Computed values

## ScZrPSe in R3m
LDA results
formation enthalpy: -1.59 eV atom⁻¹

## Cs₃UNp₂S₆ in C2/m
r²SCAN+rVV10 results
formation enthalpy: -1.88 eV atom⁻¹

## ordered Na₀.₅Li₀.₅FeSn₂O₆ in C2
HSE06 results
formation enthalpy: -1.62 eV atom⁻¹

## In2CCl2 in P-3m1
revTPSS results
formation enthalpy: -0.17 eV atom⁻¹

## C6H5BKN3 in P-1
r²SCAN+rVV10 results
formation enthalpy: -0.09 eV atom⁻¹

## Fe2Pt2Ni5 in C2/m
HSE06 results
remark: doubtful: it includes the strain energy of another functional's geometry
formation enthalpy: -0.23 eV atom⁻¹

## CuMnVO₄ in Cmcm
r²SCAN+U+rVV10 results
formation enthalpy: -1.94 eV atom⁻¹

## Mg₅Si in P-62m
r2SCAN results
formation enthalpy: 0.08 eV atom⁻¹

## VAu in P4/mmm
PBEsol results
formation enthalpy: 0.03 eV atom⁻¹

## NaCl-type TbAs
r2SCAN results
formation enthalpy: -1.82 eV atom⁻¹
experimental value: formation enthalpy = -75 kcal/mol (NaCl structure)

## Pd₂ZrTe₃ in P2₁/m
r²SCAN+rVV10 results
formation enthalpy: -0.67 eV atom⁻¹

## La2FeCoO6 in R-3
MS1 results
remark: doubtful: it includes the strain energy of another functional's geometry
formation enthalpy: -2.61 eV atom⁻¹

## Zn₆S₃Se₂Te in P3m1
r²SCAN+rVV10 results
formation enthalpy: -0.83 eV atom⁻¹

## LaIr₂O₆ in P-31m
r2SCAN results
formation enthalpy: -1.66 eV atom⁻¹

## La₃YP₄ in Cmmm
r²SCAN+rVV10 results
formation enthalpy: -1.81 eV atom⁻¹

## perovskite BaZrS3 in Pnma
r2SCAN results
formation enthalpy: -2.14 eV atom⁻¹

## CuHg2BS4 in I-4
mBEEF results
formation enthalpy: -0.25 eV atom⁻¹

## Sr2CuNiO3Se in P4/nmm
PBEsol results
formation enthalpy: -1.69 eV atom⁻¹

## HfTaAl in Ima2
HSE06 results
formation enthalpy: -0.27 eV atom⁻¹

## LiTaSiO₅ in P2₁/c
r2SCAN results
formation enthalpy: -2.99 eV atom⁻¹

## RuSn₂ in I4/mcm
HSE06 results
formation enthalpy: -0.20 eV atom⁻¹

## InHfSbO6 in P-31c
r2SCAN results
formation enthalpy: -2.31 eV atom⁻¹

## Sc2Ti2BiSb in I4mm
r²SCAN+rVV10 results
formation enthalpy: -0.67 eV atom⁻¹

## Sr₅N₂Se₂ in C2/m
PBEsol results
formation enthalpy: -1.21 eV atom⁻¹

## monoclinic GeAs in C2/m
rev-vdW-DF2 results
formation enthalpy: -0.04 eV atom⁻¹

## beta-Ti₃Au
MS2 results
remark: doubtful: it includes the strain energy of another functional's geometry
formation enthalpy: -0.40 eV atom⁻¹

## ScZrNi₂ in P4/mmm
OFR2 results
formation enthalpy: -0.42 eV atom⁻¹

## Li₂SiS₃ in Imm2
HSE06 results
formation enthalpy: -1.14 eV atom⁻¹

## CaAu₂(SO₄)₄ in C2/m
r2SCAN results
formation enthalpy: -1.35 eV atom⁻¹

## Sr₂PbSnO₆ in P2₁/c
MS1 results
remark: doubtful: it includes the strain energy of another functional's geometry
formation enthalpy: -2.06 eV atom⁻¹

## CdAl₂O₄ in P-42m
HSE06 results
formation enthalpy: -2.44 eV atom⁻¹
experimental value: CdAl2O4 (cubic): formation enthalpy = -1916.9 kJ/mol, or -2.8382 eV/atom (298 K)

## Hf₃NiIr₂Ga₂Al in Amm2
r2SCAN results
formation enthalpy: -0.88 eV atom⁻¹